{"formula": "Th2C3 (211) surface", "sg": "I-43d", "xc": "r2SCAN meta-GGA", "surface energy [J m-2]": 1.50}
{"formula": "Sr2ZnO2Cl2", "sg": "I4/mmm", "xc": "r2SCAN meta-GGA", "electron DOS effective mass [m0]": 0.44, "effective density of states in the conduction band at 300 K [cm⁻³]": 7.3e+18, "splitting between the lowest and second-lowest conduction bands [eV]": 0.92, "effective mass of a hole (m*_h) [m0]": 0.74, "density of states effective mass of holes [m0]": 2.0, "effective density of states in the valence band at 300 K [cm⁻³]": 6.9e+19}
{"formula": "Mg2ZrAu3", "sg": "P4/mmm", "xc": "r2SCAN meta-GGA", "enthalpy of formation [eV atom⁻¹]": -0.60}
{"formula": "C14H14N4", "sg": "P-1", "xc": "r2SCAN+rVV10", "enthalpy of formation [eV atom⁻¹]": 0.03}
{"formula": "AgHfO(AsO4)", "sg": "C2/c", "case": "oxygen vacancy, defect on 4e at 0, 0.07, 0.25, at the chemical potentials of the phases the host would decompose to", "xc": "r2SCAN with HSE06 band edges", "remark": "further charges may be stable; The perfect crystal gains by a distortion that a defect or a carrier set off in another calculation, so it is probably unstable at 0 K, and these numbers are for the undistorted form", "E_f(q = +2, E_F = E_VBM) [eV]": -0.88, "E_f(q = +1, E_F = E_VBM) [eV]": 1.68, "E_f(q = 0, E_F = E_VBM) [eV]": 4.35}
{"formula": "Cs2Cu2HfTe4", "sg": "C222", "xc": "r2SCAN+rVV10", "Hf quadrupolar coupling constant C_Q (absolute value) [MHz]": 480, "highest nuclear quadrupole resonance frequency of hafnium [MHz]": 103, "electric field gradient (EFG) V_zz at tellurium nuclei [×10²¹ V/m²]": 16.4, "(V_xx − V_yy)/V_zz at the Te site": 0.75}
{"formula": "Sr2ZrSnO6", "sg": "P21/c", "xc": "r2SCAN meta-GGA", "conduction-band effective mass at 8° from the normal to the (001) plane [m0]": 0.55, "electron effective mass along b [m0]": 0.63, "electron effective mass m_e* at 8° from a [m0]": 0.65}
{"formula": "Y2Rh2Zn", "sg": "C2/c", "xc": "r2SCAN meta-GGA", "bare intraband plasma frequency ħω_p [eV]": 2.98, "lowest unscreened intraband plasma energy over electric-field directions [eV]": 2.82, "ħω of the lowest plasmon [eV]": 11.93, "solar absorptance at zero transmittance [%]": 44, "luminous transmittance of a 10 nm thick film [%]": 25, "hyperbolic spectral bandwidth Δ(ħω) [eV]": 0.00}
{"formula": "Y2Ag2TeSe3", "sg": "Cm", "xc": "r2SCAN+rVV10", "energy above the convex hull [meV/atom]": 65, "cohesive energy of the solid [eV atom⁻¹]": 4.54, "crystal density [g/cm3]": 6.20, "SOC-corrected formation energy [eV atom⁻¹]": -1.331}
{"formula": "ScPt2Sn2", "sg": "P21/m", "xc": "r2SCAN meta-GGA", "Sc 3d contribution to N(E_F) in states per eV per Sc atom": 0.50, "Pt 5d contribution to N(E_F) in states per eV per Pt atom": 0.16, "Sn 5s contribution to N(E_F) in states per eV per Sn atom": 0.063, "Sn 5p contribution to N(E_F) in states per eV per Sn atom": 0.32}
{"formula": "C26H28CoN4O12", "sg": "P-1", "xc": "r2SCAN+rVV10", "energy above the convex hull [meV/atom]": 190, "cohesive energy of the solid [eV atom⁻¹]": 4.97, "crystal density [g/cm3]": 1.59}
{"formula": "CaPt4Ga2Al", "sg": "R-3m", "xc": "r2SCAN meta-GGA", "electric field gradient (EFG) V_zz at calcium nuclei [×10²¹ V/m²]": -0.54, "(V_xx − V_yy)/V_zz at the Ca site": 0.00, "Ca quadrupolar coupling constant C_Q (absolute value) [MHz]": 0.532, "highest nuclear quadrupole resonance frequency of calcium [MHz]": 0.114, "electric field gradient (EFG) V_zz at gallium nuclei [×10²¹ V/m²]": 11.1, "(V_xx − V_yy)/V_zz at the Ga site": 0.00}